Calculated properties

r2SCAN gives BaAu4In2 (I4/mcm) an electrons per atom (filled shells, In 5p) of 2.5 and a band centre from the Fermi level (filled shells, In 5p) of -3.22 eV.
HSE06 gives Al on Ge's site in Hf3GeO8 (I-42m) a transition level above valence band (+3/+1) of 0.69 eV, a transition level below conduction band (+3/+1) of 5.70 eV, a transition level above valence band (+1/-1) of 0.96 eV and a transition level below conduction band (+1/-1) of 5.42 eV.
r2SCAN gives MgIrGe (Pnma, orthorhombic) a states at the Fermi level of 0.36 per eV per atom.
r²SCAN+rVV10 gives La6Rh2IrTe3 (C2/m, monoclinic) a states at the Fermi level per eV per atom of its element (La 5d) of 0.84, a states at the Fermi level per eV per atom of its element (La 4f) of 0.076, a states at the Fermi level per eV per atom of its element (Rh 4d) of 0.094, a states at the Fermi level per eV per atom of its element (Ir 5d) of 0.071, a states at the Fermi level per eV per atom of its element (Te 5s) of 0.012 and a states at the Fermi level per eV per atom of its element (Te 5p) of 0.17.
HSE06 predicts that a random solid solution of La1.5In0.5O3 (Ia-3, cubic) has a calculated band gap of 4.08 eV.
r2SCAN predicts that ScZn2Si2 (C2/m, monoclinic) has an interband ε2 (0.5 eV) of 20, an interband ε2 (0.75 eV) of 28, an interband ε2 (1 eV) of 29, an interband ε2 (1.25 eV) of 27, an interband ε2 (1.5 eV) of 22 and an interband ε2 (2 eV) of 18.
r²SCAN+rVV10 predicts that a random solid solution of CuAlSe0.208Te1.792 (I-42d, tetragonal) has a mixing energy of 7.4 meV/atom, an interaction parameter of 0.159 eV per shared site, a density of 5.28 g/cm³ and a volume above Vegard's law of 0.0 %.
r²SCAN linear response, Monte Carlo predicts that Ca3Nd3Cu3AlO12 (P4/nmm) has a Néel temperature by linear response of 293 K.